First-principles data

Calculations on LaTaO4 (lanthanum orthotantalate) (P2_1/c) with HSE06 hybrid DFT yield a calculated minimum vertical gap between the valence and conduction bands of 5.58 eV.
With r2SCAN+rVV10, we obtain for CaRe2O8 (P-3m1) an elastic constant C11 of 87.5 GPa, an elastic constant C12 of 28.3 GPa, an elastic constant C13 of 18.8 GPa, an elastic constant C33 of 20.7 GPa, an elastic constant C44 of 26.4 GPa and an elastic constant C14 of -21.5 GPa.
Calculations on KCuHfS3 (Cmcm) with HSE06 hybrid DFT yield an enthalpy of formation of -1.42 eV per atom.
Calculations on interstitial H next to interstitial H in wurtzite BeO (P63mc) with HSE06 hybrid DFT yield a net spin magnetic moment ms at defect charge +2 of 0 μB, a net spin magnetic moment ms at defect charge 0 of 0 μB and a net spin magnetic moment ms at defect charge -2 of 0 μB.
Calculations on electrons in Ag6SiO4(SO4) (I41/amd) with HSE06 + spin-orbit coupling yield a (S²σ/τ)_max at T = 300 K of 3.4 ×10¹⁰ W/(m K² s), a (S²σ/τ)_max at T = 600 K of 8.9 ×10¹⁰ W/(m K² s) and a (S²σ/τ)_max at T = 900 K of 16 ×10¹⁰ W/(m K² s).
With r2SCAN meta-GGA, we obtain for CoRh2Al4 (P4/mmm) a hyperbolic window width of 0.00 eV and a mean interband ε″ (800–2500 nm) of 27.
Calculations on Ca2HfSe4 (Pbam) with r2SCAN+rVV10 yield an enthalpy of formation of -1.95 eV per atom.
With r2SCAN+rVV10, we obtain for C15H14N2O (P2_1) an energy above the hull (EAH) of 152 meV/atom, an atomisation energy per atom of 5.13 eV per atom and a density ρ of 1.35 g/cc.
With HISS, we obtain for ScRh4Al3 (R-3m) an electronic DOS in a window of about ±0.2 eV centered on the Fermi energy of 0.154 states/eV per atom.
Calculations on ordered Mg0.5Hg0.5O (R-3m) with r2SCAN meta-GGA yield a position of the strongest Raman peak of 682 cm-1, a percentage of the total Raman spectral area in the strongest line of 95, a Raman scattering efficiency of the most intense mode of 2800 ×10⁻⁹ per cm per sr, a combined scattering efficiency of all Raman-active modes of 3000 ×10⁻⁹ per cm per sr and an average electronic dielectric constant of 4.84.
With r2SCAN meta-GGA, we obtain for Ba3La2MoO9 (P-3m1) an enthalpy of formation of -3.01 eV per atom.
Calculations on double perovskite Ba2CaIrO6 with r2SCAN meta-GGA yield a phonon contribution to the Helmholtz free energy (T = 50 K) of 55 meV/atom, a phonon contribution to the Helmholtz free energy (T = 100 K) of 52 meV/atom, a phonon contribution to the Helmholtz free energy (T = 200 K) of 38 meV/atom, a phonon contribution to the Helmholtz free energy (T = 298 K) of 16 meV/atom, a phonon contribution to the Helmholtz free energy (T = 600 K) of -90 meV/atom and a phonon contribution to the Helmholtz free energy (T = 1000 K) of -288 meV/atom.
With r2SCAN with the coupling to phonons, we obtain for Dy2Ni2Cd3 (Cmmm) a r2SCAN electronic specific heat coefficient γ, including any spin-orbit correction of 11.45 mJ/(mol K²).
Calculations on C15H13MnN2O4 (P-1) with r2SCAN+rVV10 yield an energy above the hull (EAH) of 277 meV/atom, an atomisation energy per atom of 5.08 eV per atom and a density ρ of 1.64 g/cc.
Calculations on a (2-1-16)-oriented surface of Mg2GaSbO6 (R3) with r2SCAN meta-GGA yield a surface energy γ of 1.63 J/m2.
With HSE06 hybrid DFT, we obtain for C substituting for S in InS (Pnnm) (25% C) a calculated width of the largest electronic gap close to EF of 1.347 eV and a calculated HOMO-LUMO gap of 1.347 eV. In experiments on undoped InS (orthorhombic, Pnnm), the band gap is 2.07 eV (4.2 K).
With r2SCAN meta-GGA, we obtain for MnP-type zirconium monotelluride an Im ε_inter at ħω = 0.5 eV of 35, an Im ε_inter at ħω = 0.75 eV of 32, an Im ε_inter at ħω = 1 eV of 19, an Im ε_inter at ħω = 1.25 eV of 17, an Im ε_inter at ħω = 1.5 eV of 19 and an Im ε_inter at ħω = 2 eV of 15.
With r2SCAN meta-GGA, we obtain for Sc3Ir2Zn (Cmmm) an average Bader charge of Sc of 1.58 e, an average Bader charge of Ir of -1.93 e and an average Bader charge of Zn of -0.88 e.
With rMS-RPBEl, we obtain for TiTaCo (Fmmm) an electronic DOS in a window of about ±0.2 eV centered on the Fermi energy of 1.107 states/eV per atom.
With r2SCAN meta-GGA, we obtain for ordered HgSi0.25Ge0.75 (R3m) a calculated bandgap energy of 0.00 eV.
Calculations on Ti3WPd2 (Cmmm) (at 4.5 GPa) with SG4 yield a calculated bandgap energy of 0.00 eV.
With DFT (PBEsol), we obtain for ordered BaSn0.5Ge0.5O3 (P4/mmm) (+1.2% isotropic strain within the (001) plane) an average volume per atom of 13.3 Å^3/atom.
Calculations on Cs3AgSe (P21/m) with r2SCAN+rVV10 yield an electron effective mass mn* (density of states) of 0.86 mₑ, a conduction-band effective DOS at 300 K of 2e+19 per cm³, an energy of the next conduction band above the lowest one of 0.59 eV, a hole effective mass mh* of 1.2 mₑ, a DOS effective mass m*_DOS (holes) of 1.3 mₑ and a valence-band effective DOS at 300 K of 3.7e+19 per cm³.
Calculations on MgNb6O16 (P1) (temperature: 300) with Boltzmann equation in PET-MAD, on a structure that the potential relaxed and DFT didn't yield a mean LTC at 300 K (phonon Boltzmann equation, machine-learned force field) of 3.92 W/(m·K), a lattice thermal conductivity along the most conductive direction at 300 K from the Boltzmann transport equation with a machine-learned potential of 4.76 W/(m·K), a phonon thermal conductivity κph in the direction where it is lowest, from the Boltzmann equation with an ML potential at 300 K of 2.80 W/(m·K), a highest-to-lowest directional ratio of lattice thermal conductivity κl at 300 K obtained by solving the BTE with a machine learning potential (MLP) of 1.70, an orientation-averaged phonon thermal conductivity at 300 K excluding phonon-isotope scattering (BTE with MLIP force constants) of 3.92 W/(m·K) and a mean ratio of phonon linewidth to phonon frequency at 300 K from the Boltzmann equation with MLIP force constants of 2.41 %.
Calculations on AgIn5 (Cmmm) with r2SCAN meta-GGA yield an absorption cross section per unit volume of a small sphere in water from 400 to 700 nm of 4.2 μm²/μm³ and an absorption cross section per unit volume of a small sphere in water from 700 to 1350 nm of 1.1 μm²/μm³.
Calculations on Y5TiAs6 (C2/m) with r2SCAN meta-GGA yield a real part of the dielectric function at 633 nm of 9.1 and an ε″(633 nm) of 12.
Calculations on TmRhSb (Pnma) with r2SCAN meta-GGA (remark: 4f levels left out) yield a calculated bandgap energy of 0.00 eV.
With HSEsol, we obtain for filled skutterudite PrRu4P12 a shear modulus of a randomly oriented polycrystal of 118 GPa, a polycrystalline Young's modulus E of 296 GPa, a polycrystalline Poisson's ratio ν of 0.249, a stiffness matrix element C11 of 349 GPa, a stiffness matrix element C12 of 120 GPa and a stiffness matrix element C13 of 120 GPa.
With r2SCAN meta-GGA, we obtain for Ac2O2(CN2) (P-3m1) an energy separation between the two highest valence bands of 0.04 eV.
With r2SCAN meta-GGA, we obtain for Mg7PtGe2 (P3m1) an elastic constant C11 of 114 GPa, an elastic constant C12 of 48.2 GPa, an elastic constant C13 of 26.9 GPa, an elastic constant C33 of 118 GPa, an elastic constant C44 of 35.5 GPa and an elastic constant C14 of -10.0 GPa.
Calculations on V2NiPt8 (Immm) with r2SCAN meta-GGA yield a DOS at EF with SOC of 0.51 per eV per atom and a cohesive energy including spin-orbit coupling of 5.32 eV per atom.
Calculations on Im-3m Ta (110)/I-43d Bi4Si3O12 (110) with r2SCAN+rVV10 (remark: this method failed a lab check: work of separation) yield a W_sep of 2.92 J/m2.